Computed values

formula	space group	theory	remark	result	observed
Bi2ClDyO4	P4/mmm	DFT-r2SCAN	4f levels left out	convex hull distance ΔE_hull 0.0 meV per atom; density 8.45 g cm⁻³; energy of formation including the spin-orbit interaction -2.159 eV per atom	-
Cl8K6Sr	Fm-3m	r2SCAN+rVV10	-	convex hull distance ΔE_hull 23 meV per atom; atomisation energy per atom 3.60 eV per atom; density 2.07 g cm⁻³	-
BaNaO4P	P3m1	DFT-r2SCAN	-	convex hull distance ΔE_hull 0.0 meV per atom; atomisation energy per atom 5.41 eV per atom; density 4.29 g cm⁻³	BaNaO4P (phase not stated): density = 4.27 g/cm³ (Eu-doped)
O6V2Zn	C2/c	DFT-r2SCAN	-	convex hull distance ΔE_hull 51 meV per atom; atomisation energy per atom 5.38 eV per atom; density 4.72 g cm⁻³	O6V2Zn (C2): density = 4350 kg/m³
AsBFr3P	Cc	r2SCAN+rVV10	-	convex hull distance ΔE_hull 0.0 meV per atom; density 5.56 g cm⁻³; energy of formation including the spin-orbit interaction -0.508 eV per atom	-
Ba2Cu2VF12	P-1	r2SCAN+U	-	convex hull distance ΔE_hull 6 meV per atom; density 4.93 g cm⁻³	-
Al2MnO24P6Sb2	P2_1/c	r2SCAN+U	-	convex hull distance ΔE_hull 5 meV per atom; density 3.55 g cm⁻³; energy of formation including the spin-orbit interaction -2.461 eV per atom	-
Cs2H6O12Sn	P-3	r2SCAN+rVV10	-	convex hull distance ΔE_hull 221 meV per atom; atomisation energy per atom 3.39 eV per atom; density 3.93 g cm⁻³; energy of formation including the spin-orbit interaction -0.851 eV per atom	-
O8PtS2Tl	C2/m	DFT-r2SCAN	-	convex hull distance ΔE_hull 15 meV per atom; atomisation energy per atom 4.17 eV per atom; density 5.43 g cm⁻³; energy of formation including the spin-orbit interaction -1.123 eV per atom	-
GeRb2Se3	P-1	r2SCAN+rVV10	-	convex hull distance ΔE_hull 0.0 meV per atom; atomisation energy per atom 3.33 eV per atom; density 3.97 g cm⁻³	-
Rb2S4SrU	P2/m	r2SCAN+rVV10	-	convex hull distance ΔE_hull 0.0 meV per atom; atomisation energy per atom 4.65 eV per atom; density 4.43 g cm⁻³	-
Eu2NiO6Zn	P2_1/c	r2SCAN+U	-	convex hull distance ΔE_hull 27 meV per atom; density 7.90 g cm⁻³	-